{"compound": "CuAuHg", "space_group": "F-43m", "method": "r2SCAN+rVV10", "unit cell volume (Z = 4) [Å³]": 222.0}
{"compound": "Ga5YN6", "space_group": "Cm", "method": "DFT (PBEsol)", "unit cell volume (Z = 2) [Å³]": 296.2}
{"compound": "BaCa3O4", "space_group": "Pm-3m", "method": "r2SCAN meta-GGA", "unit cell volume [Å³]": 129.1, "number of atoms in the cell": 8}
{"compound": "YNiAl2", "space_group": "Cmcm", "method": "vdW-DF2", "unit-cell volume (Z = 4) [Å³]": 298.6}
{"compound": "KSO₃Cl", "space_group": "P3̄m1", "method": "r2SCAN meta-GGA", "unit cell volume [Å³]": 242.0, "number of formula units Z": 2}
{"compound": "CuAl₃As₂Te₂", "space_group": "P4̄m2", "method": "SCAN+rVV10", "volume of the unit cell (Z = 1) [Å³]": 197.3}
{"compound": "PtAu₃", "space_group": "I4/mmm", "method": "DFT (PBEsol)", "conventional cell volume (16 atoms) [Å³]": 263.5}
{"compound": "ZrSnS₄", "space_group": "P2/m", "method": "HSE06+D3(BJ)", "unit cell volume (Z = 1) [Å³]": 130.4}